Computed values

formula; space group; case; theory; remark; result
Fe2Ga3; P-3m1, #164; (11-20) surface plane, Fe2Ga3-terminated, with Fe2Ga3 beneath; r²SCAN; -; mean in-plane tensile surface stress 1.0 N/m
GaAl2N3; Imm2; +1.5% uniaxial strain along [001]; r²SCAN; -; cell volume per atom 10.8 Å3/atom
In3GaO6; R-3; holes; r2SCAN + spin-orbit coupling; -; "thermoelectric power (TEP) at 600 K with doping of 1e+18 per cubic centimetre 815 μV K⁻¹; thermoelectric power (TEP) at 600 K with doping of 1e+19 per cubic centimetre 616 μV K⁻¹; thermoelectric power (TEP) at 600 K with doping of 1e+20 per cubic centimetre 418 μV K⁻¹; thermoelectric power (TEP) at 600 K with doping of 1e+21 per cubic centimetre 219 μV K⁻¹"
ordered Cd0.5Zn0.5PbAs2; I-4, #82; -; HSE; -; D(E) averaged from about 0.2 eV below to about 0.2 eV above E_F 0.015 states/eV per atom
CaCrO4; I41/amd; at 600 K; r²SCAN; -; "third-order anharmonic force in classically sampled thermal configurations as a percent of the harmonic force 20; percentage share of four-phonon interactions in the scattering of heat-conducting phonons 26; percentage of lattice thermal conductivity from wave-like tunnelling 19"
ZrOSe; P213, #198; at 300 K; r²SCAN; -; "ω at 50% κ_ph accumulation 63 cm⁻¹; ω at 90% κ_ph accumulation 141 cm⁻¹"
ordered AlP0.25As0.5Sb0.25; R3m, #160; -; PET-OMAD-S (machine-learned potential); -; "softest optical mode frequency at q = 0 (negative if unstable) 46.84 cm⁻¹; κ_l,avg (300 K) 23.86 W/m-K; lattice thermal conductivity κ_⊥ (normal to c) at 300 K 28.87 W/m-K; lattice thermal conductivity (κ_xx + κ_yy + κ_zz)/3 at 300 K with one isotope per element 24.02 W/m-K"
C14H10N2O4PtS4; P-1, #2; -; r2SCAN+rVV10; -; "number of electrons in occupied 2p states per C atom 2.4; normalized first moment of the occupied C 2p projected density of states about the VBM -6.09 eV; number of electrons in occupied 2p states per O atom 4.6; normalized first moment of the occupied O 2p projected density of states about the VBM -4.30 eV; number of electrons in occupied 3p states per S atom 4.2; normalized first moment of the occupied S 3p projected density of states about the VBM -2.93 eV"
Tl2GeS3; P-1, #2; -; r2SCAN + spin-orbit coupling; -; intrinsic thermopower at 900 K -99 μV K⁻¹
TaFe4Co; F-43m, #216; -; r²SCAN; -; "interband contribution to ε_2 at 3 eV 17; interband contribution to ε_2 at 5 eV 10"
stannite Cu2CdSiTe4; I-42m, #121; -; r2SCANh; -; calculated energy band gap 1.32 eV
Cs2K3OsO6; C2/m, #12; -; r²SCAN; -; splitting between the top valence band and the next same-spin band 1.32 eV
Zn2InTaN4; Pmn21, #31; -; r²SCAN; -; "⟨q_Bader⟩(Zn) 1.13 e; ⟨q_Bader⟩(In) 1.60 e; ⟨q_Bader⟩(Ta) 2.49 e; ⟨q_Bader⟩(N) -1.59 e"
CaZn2P2; P-3m1, #164; at 600 K; r²SCAN; -; "intragrain lattice thermal conductivity along a for a grain size of 100 nm 2.6 W/m-K; intragrain lattice thermal conductivity along b for a grain size of 100 nm 2.6 W/m-K; lattice contribution to the thermal conductivity along c within one grain of size 100 nm 1.6 W/m-K"
BaCuAs; I41md, #109; -; MACE-MPA-0 (machine-learned potential); -; bulk modulus K 45 GPa
WSTe; R3m, #160; -; HISS; -; "calculated E_g^dir 2.213 eV; hole conductivity effective mass (directional harmonic mean) 0.690 mₑ"
TiTaB2; Amm2; -; r²SCAN; -; "distance between nearest boron atoms 1.84 Å; nearest-neighbour Ti–B distance 2.37 Å; nearest-neighbour Ta–B distance 2.38 Å"
AlAsO4 (aluminum arsenate); I-4, #82; -; Boltzmann equation in r2SCAN; -; "Wigner coherence term as a fraction of the total lattice thermal conductivity at 300 K (r2SCAN, Boltzmann transport) 2.91 %; highest-to-lowest directional ratio of lattice thermal conductivity κ_l at 300 K obtained by solving the BTE with r2SCAN force constants 1.55; lattice thermal conductivity along the least conductive direction at 300 K (BTE, r2SCAN) 5.42 W/m-K; mean relative phonon linewidth at 300 K (BTE, r2SCAN) 2.50 %; directionally averaged lattice thermal conductivity κ_L at 300 K from the r2SCAN phonon BTE 7.40 W/m-K; direction-averaged κ_L (r2SCAN, 300 K, 20 nm grains) 4.1 W/m-K"
BaCuScTeSe2; Cmcm, #63; -; HSE06 + spin-orbit coupling; -; "intrinsic a-axis conductivity per unit relaxation time (σ_a/τ) at T = 600 K 0.00086 ×10¹⁸ per Ω m s; intrinsic a-axis conductivity per unit relaxation time (σ_a/τ) at T = 900 K 0.032 ×10¹⁸ per Ω m s; undoped conductivity σ along lattice vector b divided by scattering time τ at 600 K 0.00015 ×10¹⁸ per Ω m s; undoped conductivity σ along lattice vector b divided by scattering time τ at 900 K 0.0051 ×10¹⁸ per Ω m s; undoped conductivity σ along lattice vector c divided by scattering time τ at 600 K 0.00041 ×10¹⁸ per Ω m s; undoped conductivity σ along lattice vector c divided by scattering time τ at 900 K 0.015 ×10¹⁸ per Ω m s"
MgBe2N2; P-3m1; -; vdW-DF-cx; -; enthalpy of formation -1.18 eV per atom
BaCaOsO6; P3, #143; -; MS0; -; enthalpy of formation -1.95 eV per atom
Nb5Si; Cmmm, #65; -; TPSS; -; D(E) averaged from about 0.4 eV below to about 0.4 eV above E_F 0.875 states/eV per atom
CaMg2PtAl3Ge2; Amm2, #38; -; r²SCAN; -; "modulus of rigidity 53.5 GPa; Young modulus 132 GPa; Poisson ratio (ν) 0.24; crystallographic density D_x 5.13 g/cm^3; incompressibility K 83.5 GPa; universal elastic anisotropy (A_U) 0.15"
YMg30MnO32; P4/mmm, #123; -; r2SCAN+U; -; "nearest-neighbour Mg–O distance 2.04 Å; nearest-neighbour Mn–O distance 2.20 Å; nearest-neighbour Y–O distance 2.20 Å"
SiGe (56.25% Ge)/Si, pseudomorphic on Si(001); -; -; HSE06 + spin-orbit coupling; -; "CBO (Si − Si0.4375Ge0.5625) -0.196 eV; VBO (Si0.4375Ge0.5625 − Si) 0.586 eV; calculated E_g(Si0.4375Ge0.5625) 0.733 eV; calculated E_g(Si) 1.123 eV"
quartz-type gallium phosphate; -; Zn_Ga, in the growth that favours it most; r2SCAN with HSE06 band edges; further charges may be stable; "defect formation energy at the valence band maximum (q = 0) 1.54 eV; defect formation energy at the valence band maximum (q = -1) 3.81 eV"
Na2ZnPt2O6; C2/m, #12; at 600 K; r²SCAN; -; "phonon thermal conductivity 3.8 W/m-K; lattice thermal conductivity without isotope scattering 3.8 W/m-K; phonon thermal conductivity κ_ph in grains of size 100 nm 3.1 W/m-K; phonon thermal diffusivity D_ph 1.2 mm²/s; volumetric specific heat at constant volume 3.22 MJ/(m³ K); heat-capacity-weighted anharmonic linewidth-to-frequency ratio in percent 4.7"
ordered Mg0.75Hg0.25O; Pmn21, #31; -; r²SCAN; -; "elastic tensor component C11 170 GPa; elastic tensor component C12 95.5 GPa; elastic tensor component C13 88.0 GPa; elastic tensor component C22 168 GPa; elastic tensor component C23 87.4 GPa; elastic tensor component C33 177 GPa"
beta-gallium oxide; C2/m, #12; (Li_Ga + V_O) complex; HSE; -; "trap level E_t − E_v (2+/+) 0.63 eV; trap depth E_c − E_t (2+/+) 3.56 eV; trap level E_t − E_v (+/0) 0.96 eV; donor ionization energy (+/0) 3.22 eV; trap level E_t − E_v (0/2-) 3.56 eV; trap depth E_c − E_t (0/2-) 0.62 eV"
Li2Zr2N3; R-3m, #166; -; r²SCAN; -; electron-phonon resistivity at 300 K 167.9 μΩ·cm
C2/m TaSb2(20-1) deposited on Fm-3m MgO(100); -; -; r2SCAN+rVV10; -; "shortest distance across the interface 3.21 Å; interface dipole barrier 0.513 eV"
La(CO3)F; P-62m; -; r²SCAN; -; "elastic tensor component C11 164 GPa; elastic tensor component C12 94.9 GPa; elastic tensor component C13 59.9 GPa; elastic tensor component C33 274 GPa; elastic tensor component C44 37.4 GPa"